Compound; Symmetry; Method; Polar well depth upper bound [meV/atom]; Non-polar reference's energy above the crystal [meV/atom]
Ba2BiSbS5; Cmc21, no. 36; r2SCAN+rVV10; 36.4; 36.4